Calculated properties

Task: estimate the r2SCAN meta-GGA result for Mg2TiTa2N6 (space group C2/m).
Answer: V$_{zz}$(Mg) -0.68 ×10²¹ V/m², quadrupole asymmetry parameter for magnesium 0.32, unsigned quadrupole coupling constant (QCC) of Mg 3.28 MHz, Mg NQR frequency ν$_{NQR}$ (highest line) 0.966 MHz, V$_{zz}$(Ti) -6.14 ×10²¹ V/m² and quadrupole asymmetry parameter for titanium 0.14